Simulation summary

According to r²SCAN+rVV10, monoclinic KHSO₄ (potassium bisulfate) (P2₁/c) has a total spin moment per formula unit of 0.00 μB. According to r²SCAN+U, orthorhombic CsCoO₂ (Ima2) has a total spin moment per formula unit of 0.00 μB.